At the r2SCAN level, RuCoMg2La6 (Fm-3m, #225) shows a Fermi-level density of states of 1.11 per eV per atom.
At the r2SCAN level, Ga2Th (I41/amd, #141) shows a Fermi-level density of states of 0.13 per eV per atom.
According to r2SCAN, IrCoTiZr (F-43m, #216) has a Fermi-level density of states of 0.60 per eV per atom.
At the r2SCAN level, ZnIr2Mn (Fm-3m, #225) shows a Fermi-level density of states of 0.53 per eV per atom.
According to r2SCAN, Hf2Pd9Cu (P4/mmm) has a Fermi-level density of states of 0.50 per eV per atom.
According to r2SCAN, V3NbC2 (Imma, #74) has a Fermi-level density of states of 0.65 per eV per atom.
According to r2SCAN, Mn2RhZn (F-43m) has a Fermi-level density of states of 0.45 per eV per atom.
According to r2SCAN, Mg2Cu2SbAs (Pm) has a Fermi-level density of states of 0.067 per eV per atom.
At the r2SCAN level, RhFe4Ti (F-43m, #216) shows a Fermi-level density of states of 0.85 per eV per atom.
At the r2SCAN level, Co2Si3 (P-3m1, #164) shows a Fermi-level density of states of 0.32 per eV per atom.
At the r2SCAN level, GaZnAg2Sc4 (R-3m, #166) shows a Fermi-level density of states of 0.64 per eV per atom.
At the r2SCAN level, AlCo2Pr2 (C2/c, #15) shows a Fermi-level density of states of 0.74 per eV per atom.
At the r2SCAN level, Ti2VAl2 (Amm2) shows a Fermi-level density of states of 0.54 per eV per atom.
According to r2SCAN+rVV10, Ni3Ta4S16 (C2/m, #12) has a Fermi-level density of states of 0.17 per eV per atom.
According to r2SCAN, Au2Mg4Y (P42/mnm, #136) has a Fermi-level density of states of 0.60 per eV per atom.
At the r2SCAN level, Pb2LiSbS4 (Imma, #74) shows a Fermi-level density of states of 0.003 per eV per atom.